{"compound": "BaIn3Ga intermetallic", "space_group": "Cmcm", "method": "r²SCAN", "unit-cell volume (Z = 4) [Å³]": 562.2, "volume per atom [Å³]": 28.11}
{"compound": "Cr4Tc2NiAl2B6", "space_group": "Cmmm", "method": "r²SCAN", "unit-cell volume [Å³]": 287.4, "number of formula units Z": 2}